Calculated properties

TaFe2Al5 (space group I4/mmm) / r2SCAN / colour CIELAB (L*): 77 / colour CIELAB (a*): 0.00 / colour CIELAB (b*): 3 / colour CIELAB (C*): 3
monoclinic hafnium aluminum silicide (Hf4AlSi4) (space group C2/m) / r2SCAN / colour CIELAB (L*): 76 / colour CIELAB (a*): 1 / colour CIELAB (b*): 2 / colour CIELAB (C*): 2
TiCuGa2 (space group P4/mmm) / r2SCAN / colour CIELAB (L*): 75 / colour CIELAB (a*): -4 / colour CIELAB (b*): 0.00 / colour CIELAB (C*): 4
HfCuBi (space group I4/mmm) / r²SCAN+rVV10 / colour CIELAB (L*): 79 / colour CIELAB (a*): 3 / colour CIELAB (b*): 0.00 / colour CIELAB (C*): 3
ScAgGa2 (space group P4/mmm) / r2SCAN / colour CIELAB (L*): 81 / colour CIELAB (a*): -1 / colour CIELAB (b*): 2 / colour CIELAB (C*): 3
tetragonal nickel aluminum carbide (Ni9Al3C) (space group P4/mmm) / r2SCAN / colour CIELAB (L*): 79 / colour CIELAB (a*): 3 / colour CIELAB (b*): 4 / colour CIELAB (C*): 5
tetragonal Mg-Pd-Zn compound Mg2Pd9Zn (space group P4/mmm) / r2SCAN / colour CIELAB (L*): 81 / colour CIELAB (a*): 1 / colour CIELAB (b*): -2 / colour CIELAB (C*): 3
monoclinic Ag-Zn compound Ag3Zn2 (space group C2/c) / r2SCAN / colour CIELAB (L*): 91 / colour CIELAB (a*): 0.00 / colour CIELAB (b*): 9 / colour CIELAB (C*): 9
tetragonal Ti-Ni-Ga compound Ti3Ni4Ga (space group P4/mmm) / r2SCAN / colour CIELAB (L*): 74 / colour CIELAB (a*): -2 / colour CIELAB (b*): -4 / colour CIELAB (C*): 4
monoclinic lanthanum palladium silicide (La2PdSi) (space group P21/m) / r2SCAN / colour CIELAB (L*): 75 / colour CIELAB (a*): 0.00 / colour CIELAB (b*): 3 / colour CIELAB (C*): 4
tetragonal iron nickel gold nitride (FeNi2AuN) (space group P4/mmm) / r2SCAN / colour CIELAB (L*): 74 / colour CIELAB (a*): 2 / colour CIELAB (b*): 2 / colour CIELAB (C*): 3
cubic Zr-Co-Ir-Sn compound ZrCoIrSn (space group F-43m) / r2SCAN / colour CIELAB (L*): 77 / colour CIELAB (a*): -5 / colour CIELAB (b*): -2 / colour CIELAB (C*): 5